Ta7Ni in I4/mmm, No. 139, external pressure of 4.5 GPa
functional: HSE
computed band-gap energy: 0.00 eV

VRe2O9 in Cmc2_1, No. 36
functional: HSE
computed band-gap energy: 3.22 eV

C14H10Li2O6 in P2_1/c, No. 14
functional: HSE
computed band-gap energy: 1.79 eV

MoP2S2 in P3m1
functional: HSE
computed band-gap energy: 1.05 eV

K2SnAsH in P2_1/m, No. 11
functional: HSE
computed band-gap energy: 1.17 eV

KMg3AlSi3O10(OH)2 in P1, No. 1
functional: r²SCAN
computed band-gap energy: 5.04 eV

Sr2ZnWO6 in I4/m, No. 87
functional: LDA
computed band-gap energy: 2.93 eV

TaRh4Al5 in P4/mmm, on the lattice of TaNi4Al5
functional: HISS+SOC
computed band-gap energy: 0.00 eV